Calculated properties

SOBr₂ [Pca2₁, orthorhombic] was studied in r²SCAN+rVV10, where its formation energy equals -0.44 eV per atom.
Within r2SCAN meta-GGA, AuCo₂Ti₃ [P4/mmm, tetragonal] is found to have an elastic constant (C11) of 228 GPa, an elastic constant (C12) of 88.2 GPa, an elastic constant (C13) of 138 GPa, an elastic constant (C33) of 220 GPa, an elastic constant (C44) of 79.4 GPa and an elastic constant (C66) of 63.9 GPa.